Simulation summary

orthorhombic ZrV2C in Cmcm, lattice fixed to that of NbV2C | r²SCAN+SOC | calculated band gap: 0.00 eV
monoclinic Ag6Be3Sn2MoTe11Br in Cm | r²SCAN+rVV10 | density: 5.89 g/cm3 | formation energy ΔEcp relative to the most competing phases: 168 meV per atom | crystal binding energy relative to isolated atoms: 3.13 eV atom⁻¹